DFT results

## Cu<sub>2</sub>AlBO<sub>4</sub> [I-4]
r2SCAN meta-GGA results
magnetic moment per formula unit: 0.00 μB

## Ba<sub>2</sub>Sr(PO<sub>4</sub>)<sub>2</sub> [R-3m]
r2SCAN meta-GGA results
net magnetic moment: 0.00 μB/formula unit

## Y3SeO7 [C2221]
r2SCAN meta-GGA results
total spin moment per formula unit: 0.00 μB

## Rh2Bi [Pnma]
r2SCAN+rVV10 results
magnetic moment: 0.00 μB/formula unit

## rhombohedral vanadium sesquioxide
rVV10 results
remark: other calculations of this phase find no net moment
net magnetic moment: 2.44 μB per formula unit

## FeSbS<sub>2</sub>Te<sub>2</sub> [P-6m2]
SCAN results
remark: another spin order may be lower
net magnetic moment: 1.97 μB/formula unit

## NaGaBr<sub>2</sub>Cl<sub>2</sub> [Fmm2]
r2SCAN+rVV10 results
magnetic moment: 0.00 μB/formula unit

## Al<sub>2</sub>Cr<sub>2</sub>S<sub>5</sub> [P-3m1]
r2SCAN meta-GGA results
total magnetic moment: 0.00 μB per formula unit

## AlTaWO7 [P21]
r2SCAN+rVV10 results
net moment per formula unit: 0.00 μB

## DyMnCo<sub>4</sub> [P6<sub>3</sub>mc]
r2SCAN meta-GGA results
remark: 4f moments left out
total spin moment per formula unit: 10.36 μB

## WRe<sub>2</sub>S<sub>4</sub>Se<sub>2</sub> [P-6m2]
HSEsol results
remark: doubtful: a missing or small moment may come from starting with too little spin, or none
net magnetic moment: 0.02 μB per formula unit

## Ni<sub>4</sub>MnFe<sub>3</sub> [I4/mmm]
HSE06 hybrid DFT results
magnetic moment: 15.13 μB per formula unit

## Ti3O2 [R-3c]
r2SCAN meta-GGA results
magnetic moment: 0.00 μB per formula unit

## Na<sub>2</sub>SrV<sub>3</sub>O<sub>9</sub> [P2<sub>1</sub>/c]
r2SCAN+U results
magnetic moment: 0.00 μB/formula unit

## BaSrRuSnO6 [I-4]
r2SCAN meta-GGA results
remark: another spin order may be lower
magnetic moment per formula unit: 2.0 μB

## YNi2Al2 [I4/mmm]
r2SCAN meta-GGA results
total magnetization: 0.31 μB per formula unit

## Rh<sub>2</sub>MnPb [Fm-3m]
r2SCAN meta-GGA results
magnetic moment: 5.0 μB per formula unit

## Mg<sub>2</sub>MoO<sub>4</sub> [Fd-3m]
r2SCAN+U results
total magnetic moment: 0.00 μB/formula unit

## Sr2MnBiO6 [Fm-3m]
GGA-PBEsol results
remark: another spin order may be lower
magnetic moment: 3.34 μB/formula unit

## silver iodide [P3m1]
r2SCAN+D4 results
total magnetic moment per formula unit: 0.00 μB

## hafnium nitride [P6<sub>3</sub>/mmc]
revTPSS results
total spin moment: 0.00 μB/formula unit

## Ti<sub>4</sub>MoOs<sub>3</sub> [Im-3m]
r2SCAN meta-GGA results
total magnetization: 0.00 μB per formula unit

## Ti<sub>4</sub>Pt<sub>2</sub>Ga<sub>5</sub> [P2/m]
r2SCAN meta-GGA results
net moment per formula unit: 0.00 μB

## Heusler Ni<sub>2</sub>FeSi
GGA-PBE results
remark: other calculations of this phase find no net moment
total magnetic moment per formula unit: 3.09 μB